{"compound": "CoSi", "space_group": "C2/m", "method": "r²SCAN", "avg. NN distance at the Co site (4 neighbors) [Å]": 2.300}